First-principles data

| crystal | space group | method | result |
|---|---|---|---|
| hexagonal zinc telluride | No. 181 | r2SCAN meta-GGA | conventional cell volume (Z = 3) 155.5 Å³ |
| Ru2Rh3 | R-3m | r2SCAN meta-GGA | conventional cell volume (hexagonal axes, Z = 3) 204.8 Å³ |
| cubic Pb₂FeNbO₆ | No. 225 | HSE06 hybrid DFT | conventional cell volume 508.0 Å³; number of formula units Z 4 |
| Fe2CoGa | F-43m | r2SCAN+D4 | conventional cell volume 186.1 Å³; number of formula units Z 4 |
| hexagonal KInSi | No. 187 | GAM | conventional cell volume (Z = 1) 98.51 Å³; volume per atom 32.84 Å³ |
| CuPt-ordered In2AsSb | R3m | DFT (PBE) | conventional cell volume (hexagonal axes) 399.6 Å³; number of formula units Z 3; volume per atom 33.30 Å³ |
| tetragonal NaSiTe₂ | No. 114 | r2SCAN+rVV10 | conventional cell volume 1061 Å³; number of atoms in the cell 32; volume per atom 33.16 Å³ |
| cubic Ti₃FeN | No. 221 | DFT (PBEsol) | conventional cell volume 65.30 Å³; number of formula units Z 1 |
| tetragonal CaGaN | No. 129 | r2SCAN+rVV10 | conventional cell volume (Z = 2) 94.14 Å³; volume per atom 15.69 Å³ |
| trirutile MgBi₂O₆ | - | SOGGA | conventional cell volume 229.6 Å³; number of formula units Z 2 |
| Mn4AgAu3Cu4Al4 | P-43m | DFT (PBEsol) | conventional cell volume 225.9 Å³; number of atoms in the cell 16; volume per atom 14.12 Å³ |
| rhombohedral MgSc₂Te₄ | No. 166 | r2SCAN+rVV10+SOC | conventional cell volume (hexagonal axes) 607.9 Å³; number of atoms in the cell 21 |